Compound	Space group	Method	Result
Cu₃As₂	No. 12	r²SCAN+rVV10	conventional cell volume (Z = 32) 2530 Å³; volume per atom 15.81 Å³
TiRhCuAl	No. 216	MACE-MPA-0 (machine-learned potential)	conventional cell volume (Z = 4) 226.3 Å³
Sr₂HfTiO₆	No. 25	SevenNet-l3i5 (machine-learned potential)	conventional cell volume 134.1 Å³; number of formula units Z 1; volume per atom 13.41 Å³
delafossite PrCuO₂	-	GGA-PBE	conventional cell volume (hexagonal axes) 208.2 Å³; number of formula units Z 3; volume per atom 17.35 Å³
ZnTa2O6	P42/mnm	GGA-PBE	conventional cell volume (Z = 2) 213.4 Å³
Ir₂AuZn₃	No. 65	LDA	conventional cell volume 162.7 Å³; number of atoms in the cell 12; volume per atom 13.56 Å³
MgRhCuGa	No. 47	r²SCAN+SOC	conventional cell volume 55.60 Å³; number of formula units Z 1
Co3NiSi4	P21	PET-OMat-S (machine-learned potential)	conventional cell volume 175.4 Å³; number of formula units Z 2
CaSnS₂	No. 123	PET-OMAD-S (machine-learned potential)	conventional cell volume 92.48 Å³; number of atoms in the cell 4
SnSi₂Ge₂O₉	No. 5	HISS	conventional cell volume 332.9 Å³; number of atoms in the cell 28
TiFe₃Co₈Si₄	No. 221	r²SCAN	conventional cell volume 178.2 Å³; number of atoms in the cell 16
Ca₂Ga₂Se₅	No. 164	HSE06+D3	conventional cell volume (Z = 1) 235.7 Å³
CoSn2	I4/mcm	PET-OMat-S (machine-learned potential)	conventional cell volume 223.1 Å³; number of formula units Z 4; volume per atom 18.59 Å³
ZnSnSeTe	No. 160	PET-OMat-S (machine-learned potential)	conventional cell volume (hexagonal axes) 382.2 Å³; number of formula units Z 3; volume per atom 31.85 Å³
Cd₂Ge₃	No. 12	optB86b-vdW	conventional cell volume (Z = 2) 212.2 Å³
BaVAs₂O₈	No. 14	r²SCAN+U	conventional cell volume 682.1 Å³; number of formula units Z 4